{"formula": "C18F16", "sg": "P-1", "xc": "r²SCAN+rVV10", "magnetic moment [μB/formula unit]": 0.00}
{"formula": "Ca2TaMoO6", "sg": "P21/m", "xc": "DFT (r2SCAN)", "magnetic moment [μB/formula unit]": 0.00}
{"formula": "Zr2CP", "sg": "P63/mmc", "xc": "DFT (r2SCAN)", "magnetic moment [μB/formula unit]": 0.00}
{"formula": "Y18MnMo5O36", "sg": "P-3", "xc": "r²SCAN+U", "remark": "the magnetic order is undecided", "magnetic moment [μB/formula unit]": 7.00}
{"formula": "CoSb2O6", "sg": "P-31m", "xc": "r²SCAN+U", "magnetic moment [μB/formula unit]": 0.00}
{"formula": "Hf3NbO", "sg": "Pm-3m", "xc": "r²SCAN+rVV10", "magnetic moment [μB/formula unit]": 0.00}
{"formula": "MgAl2SiN4", "sg": "Pmn21", "xc": "r²SCAN+rVV10", "magnetic moment [μB/formula unit]": 0.00}
{"formula": "Ni4Sn3Sb9", "sg": "Cm", "xc": "DFT (PBE)", "magnetic moment [μB/formula unit]": 0.00}
{"formula": "Cs2WOF6", "sg": "Cm", "xc": "hybrid DFT (HSE06)", "magnetic moment [μB/formula unit]": 0.00}
{"formula": "rocksalt TbS", "xc": "DFT (r2SCAN)", "remark": "4f moments left out", "magnetic moment [μB/formula unit]": 0.00}
{"formula": "Co2NiPt6", "sg": "Fmmm", "xc": "DFT (r2SCAN)", "magnetic moment [μB/formula unit]": 7.32}
{"formula": "Mg2Ga2O5", "sg": "C2/m", "xc": "DFT (r2SCAN)", "magnetic moment [μB/formula unit]": 0.00}
{"formula": "RhCo2Ni9", "sg": "P4/mmm", "xc": "DFT (PBEsol)", "remark": "another spin order may be lower", "magnetic moment [μB/formula unit]": 9.96}
{"formula": "LuThPt", "sg": "Cmcm", "xc": "DFT (r2SCAN)", "magnetic moment [μB/formula unit]": 0.00}
{"formula": "LaBi2", "sg": "I4/mmm", "xc": "r²SCAN+rVV10", "magnetic moment [μB/formula unit]": 0.00}
{"formula": "TiCrMo2C2N2", "sg": "P-3m1", "xc": "DFT (r2SCAN)", "remark": "another spin order may be lower", "magnetic moment [μB/formula unit]": 0.90}
{"formula": "CoCu3", "sg": "I4/mmm", "xc": "hybrid DFT (HSE06)", "remark": "another spin order may be lower", "magnetic moment [μB/formula unit]": 1.92}
{"formula": "Li17Sr2", "sg": "C2/m", "xc": "DFT (r2SCAN)", "magnetic moment [μB/formula unit]": 0.00}
{"formula": "HfNbCu", "sg": "P4/nmm", "xc": "DFT (r2SCAN)", "magnetic moment [μB/formula unit]": 0.00}
{"formula": "Ca2Pd2Ag", "sg": "Immm", "xc": "DFT (r2SCAN)", "magnetic moment [μB/formula unit]": 0.00}
{"formula": "CoTeSe", "sg": "P21/c", "xc": "DFT (r2SCAN)", "magnetic moment [μB/formula unit]": 1.00}
{"formula": "C20H34N6NiO4", "sg": "P-1", "xc": "r²SCAN+rVV10", "magnetic moment [μB/formula unit]": 2.00}
{"formula": "VCrMnSi", "sg": "F-43m", "xc": "DFT (r2SCAN)", "remark": "doubtful", "magnetic moment [μB/formula unit]": 2.0}
{"formula": "EuLa3Pt5As8", "sg": "Amm2", "xc": "PBE+U", "remark": "another spin order may be lower", "magnetic moment [μB/formula unit]": 7.02}
{"formula": "Li2SrSiTe4", "sg": "I-42m", "xc": "HSE06+D3", "magnetic moment [μB/formula unit]": 0.00}
{"formula": "Pd2AgZn", "sg": "I4/mmm", "xc": "DFT (r2SCAN)", "magnetic moment [μB/formula unit]": 0.00}
{"formula": "double perovskite Bi2FeCrO6", "xc": "DFT (r2SCAN)", "magnetic moment [μB/formula unit]": 2.0}
{"formula": "BiInTe", "sg": "Pnma", "xc": "r²SCANh", "magnetic moment [μB/formula unit]": 0.00}
{"formula": "AgInSn2S6", "sg": "C2/m", "xc": "DFT (r2SCAN)", "magnetic moment [μB/formula unit]": 0.00}
{"formula": "BaAl2Ge2", "sg": "I4/mmm", "xc": "DFT (PBEsol)", "magnetic moment [μB/formula unit]": 0.00}
{"formula": "Sc3Nb2N6", "sg": "C2/m", "xc": "DFT (r2SCAN)", "magnetic moment [μB/formula unit]": 0.00}
{"formula": "K2Mn3Ge5O14", "sg": "P-1", "xc": "DFT (r2SCAN)", "remark": "another spin order may be lower", "magnetic moment [μB/formula unit]": 4.99}